Calculated properties

Calculations on orthorhombic Y3O2(SeO3)2Cl (#62) (at 600 K) with DFT-r2SCAN yield a median mean free path of heat-carrying phonons of 6.6 nm, a median heat-carrier speed of 2.2 km s⁻¹ and a median heat-carrier lifetime of 2.9 ps. Calculations on the In 3d5/2 core level of brownmillerite Sr2In2O5 (#46) with DFT-HSE06 yield a binding energy with respect to the top of the valence band of 440.19 eV. With DFT-r2SCAN, we obtain for TiAs2O7 (P21/c) a wavenumber of the most intense infrared band of 823 1/cm, an intensity of the strongest infrared line of 2265 km/mol, a combined IR intensity of all vibrational modes of 12330 km/mol and a maximum polar LO phonon wavenumber of 1004 1/cm. Calculations on a substitutional N impurity at the O site in trirutile-type MgTa2O6 (site 4f at 0.31 0.31 0) with r2SCAN with HSE06 band edges (remark: further charges may be stable) yield an emission FWHM at 300 K for electron capture in charge state 0 of 0.77 eV. With DFT-r2SCAN, we obtain for AlAsO4 (Cmmm) an rms vibrational amplitude of aluminum along a single axis at T = 0 K of 0.042 Å, an rms vibrational amplitude of arsenic along a single axis at T = 0 K of 0.030 Å and an rms vibrational amplitude of oxygen along a single axis at T = 0 K of 0.048 Å. Calculations on orthorhombic Hf4S5 (#31) with r2SCAN+rVV10 yield a mass density of 8.84 g/cc, a ΔE vs. competing phases of 45 meV atom⁻¹, an atomization energy per atom of 6.40 eV/atom and an electronic DOS g(E_F) of 0.21 per eV per atom. Calculations on Ni3Pd2AuSe8 (R3m) with DFT-r2SCAN yield a Curie transition temperature of 121 K, a magnetic transition temperature (MFA) of 146 K, a Θ_CW of 146 K and a magnon energy bandwidth of 253 meV. With PET-OMat-S (machine-learned potential), we obtain for RhCu5 (C2/m) a G_Hill of 50.92 GPa, an E_VRH of 137.7 GPa, a Poisson's ratio ν_H in the Hill approximation of 0.353, a polycrystalline longitudinal sound velocity of 4.860 km s⁻¹, an aggregate shear-wave velocity V_S of 2.319 km s⁻¹ and a Debye temperature Θ_D from the average sound velocity of 336.4 K. With r2SCAN+U, we obtain for triclinic MnV(PO4)2F2 (#2) a single-crystal elastic constant C44 of 54.8 GPa, a single-crystal elastic constant C55 of 48.6 GPa, a single-crystal elastic constant C66 of 18.8 GPa, a single-crystal elastic constant C14 of -5.2 GPa, a single-crystal elastic constant C15 of -1.1 GPa and a single-crystal elastic constant C16 of -11.8 GPa. With DFT-r2SCAN, we obtain for orthorhombic MgAgAl (#38) a partial DOS of Ag 4d states at E_F per eV and Ag atom of 0.035 and a partial DOS of Al 3p states at E_F per eV and Al atom of 0.30. With DFT-r2SCAN, we obtain for rhombohedral CuAl2Cr3S8 (#160) (at 600 K) a phonon thermal conductivity of 5.4 W/(m·K), a lattice contribution to thermal conductivity in the isotopically pure limit of 5.5 W/(m·K), a lattice thermal conductivity κ_L for 100 nm grains of 2.9 W/(m·K), a lattice thermal diffusivity of 2.4 mm²/s, a C_V of 2.28 MJ/(m³ K) and a specific-heat-weighted anharmonic phonon linewidth in percent of frequency of 2.0. With DFT-r2SCAN, we obtain for the (100) surface of YSc2ZrSb2 (I4mm) (4.2 Å film) an average DOS within approximately ±0.2 eV of the Fermi level of 1.661 states/eV per atom.